Within HSE06, the (11-20) surface of delafossite ScAgO2 (R-3m) (6.4 Å film) is found to have a surface energy of 0.99 J m⁻².

Within r2SCAN, Ni6PtB3 (P21/m) is found to have a worst-axis resistivity scaling figure of merit ρ0 × λ of 17.3 ×10⁻¹⁶ Ω m².

Within r2SCAN with HSE06 band edges, a Mn atom occupying a Li lattice site (Mn_Li) in β-trilithium tantalate (C2/c) (8f (0.18, 0.38, 0.36)) is found to have an acceptor ionization energy (0/1-) of 5.53 eV, a (0/1-) defect level below the bottom of the conduction band of 0.69 eV, a (1-/3-) defect level above the top of the valence band of 5.78 eV, a (1-/3-) defect level below the bottom of the conduction band of 0.43 eV, a (3-/4-) defect level above the top of the valence band of 5.85 eV and a (3-/4-) defect level below the bottom of the conduction band of 0.36 eV.

ZnSnAs2 (R3m) was studied in r2SCAN+rVV10, where its modulus of elasticity in shear equals 33.0 GPa, its modulus of elasticity equals 84.0 GPa, its ν equals 0.27, its ρ equals 5.55 g/cm^3, its inverse volume compressibility equals 61.7 GPa and its universal anisotropy index A^U equals 0.65. Experimentally, ZnSnAs2 (I-42d) has a Young's modulus of 97.7 GPa. Experimentally, ZnSnAs2 (chalcopyrite, I-42d) has a density of 5.53 g/cm³ (pycnometric).

Within r2SCAN, K3Ta2AsO9 (P-3m1) is found to have a minimum optical phonon frequency ω_min at the Γ point (imaginary modes negative) of 161.1 cm⁻¹, a mean electronic dielectric constant ε∞ of 4.672, a zero-frequency electronic refractive index (directional average) of 2.162 and a ne − no of -0.004.

Within r2SCAN+SOC, tetragonal CrAlBiO6 (P42nm) is found to have an orbital contribution to the Cr magnetic moment with spins oriented along the c axis of -0.024 μB.

BaPbFeNbO6 (Pmn21) was studied in r2SCAN, where its max. atomic moment equals 3.85 μB, its saturation magnetization equals 0.00 T and its lowest energy among non-FM spin configurations, referenced to FM equals -24 meV per magnetic atom.

InP0.75As0.25/Al0.125In0.875As, pseudomorphic on InP(001) was studied in HSE06+SOC, where its conduction band offset Ec(In0.875Al0.125As) − Ec(InAs0.25P0.75) equals -0.178 eV, its valence band offset Ev(InAs0.25P0.75) − Ev(In0.875Al0.125As) equals -0.316 eV, its calculated bandgap of InP0.75As0.25 equals 1.09 eV and its calculated bandgap of Al0.125In0.875As equals 0.600 eV.

triclinic dimagnesium diborate (T = 600 K) was studied in r2SCAN, where its lattice thermal conductivity κL of an individual 100 nm crystallite along the a axis equals 5.1 W m⁻¹ K⁻¹, its single-grain lattice thermal conductivity κl (b axis, 100 nm grain) equals 4.5 W m⁻¹ K⁻¹ and its single-grain lattice thermal conductivity κl (c axis, 100 nm grain) equals 4.1 W m⁻¹ K⁻¹.

Within r2SCAN, trigonal Ga2In2MgBa (P-3m1) is found to have an ε″ (interband, 3 eV) of 10 and an ε″ (interband, 5 eV) of 5.1.

Within HSE06, interstitial Cl (Cl_i) in a-O60In40 (site-averaged) (remark: this method missed its lab check; a learned potential made the glass; often inside a band) is found to have a vertical (Franck–Condon) 0 → -1 transition level above the VBM of 2.57 eV and a vertical transition level (0 → -1), depth below the conduction band minimum of -0.39 eV.

The (110) surface of Nb2CN (Cmc21) (8.2 Å film) was studied in r2SCAN, where its calculated E_gap equals 0.00 eV.

trigonal Ga2PtNi3Y2 (P3m1) was studied in r2SCAN, where its ε″ (interband, 0.5 eV) equals 91, its ε″ (interband, 0.75 eV) equals 39, its ε″ (interband, 1 eV) equals 19, its ε″ (interband, 1.25 eV) equals 17, its ε″ (interband, 1.5 eV) equals 17 and its ε″ (interband, 2 eV) equals 13.

Within r2SCAN, KSnF3 (P-1) is found to have a modulus of elasticity in shear of 9.4 GPa, a modulus of elasticity of 24.3 GPa, a ν of 0.29, a ρ of 3.83 g/cm^3, an inverse volume compressibility of 18.5 GPa and a universal anisotropy index A^U of 1.3.

Within r2SCAN+rVV10, a-(Al2O3)0.752(La2O3)0.152(TiO2)0.095 (remark: a learned potential made the glass) is found to have a harmonic cV at 100 K of 0.201 J/(g K), a harmonic cV at 150 K of 0.332 J/(g K), a harmonic cV at 200 K of 0.446 J/(g K), a harmonic cV at 250 K of 0.537 J/(g K), a harmonic cV at room temperature of 0.609 J/(g K) and a harmonic cV at 400 K of 0.705 J/(g K).

Within r2SCAN, rhombohedral Li6UO6 (hexalithium uranate) (R-3m) is found to have a conduction-band density-of-states effective mass of 21 m_e, a conduction band effective density of states Nc at room temperature of 2.5e+21 cm⁻³, an energy offset of the second conduction band from the first of 0.74 eV, a mh* of 3.2 m_e, a mh* (DOS) of 15 m_e and a hole effective density of states (Nv) at room temperature of 1.4e+21 cm⁻³.